Calculated properties

[PET-MAD-S 1.6 (machine-learned potential)] WMoC in No. 119: cell volume = 149.1 Å³, number of atoms in the cell = 12, volume per atom = 12.43 Å³
[r²SCAN] LaHfSn3 in No. 194: cell volume (10 atoms) = 272.4 Å³
[GGA-PBE] Ge4TiSnO8 in No. 10: cell volume (Z = 1) = 210.1 Å³
[r²SCAN] Ta3Sn in No. 223: cell volume = 148.4 Å³, number of atoms in the cell = 8
[GGA-PBE] Si2As2O in No. 139: cell volume = 220.7 Å³, number of formula units Z = 2
[vdW-DF3-opt2] BeZn3SeS3 in No. 25: cell volume (Z = 1) = 151.2 Å³, volume per atom = 18.90 Å³
[TM] Ti2NbWN2 in No. 99: cell volume (Z = 1) = 74.02 Å³, volume per atom = 12.34 Å³
[r²SCAN] Te in No. 221: cell volume = 32.35 Å³, number of atoms in the cell = 1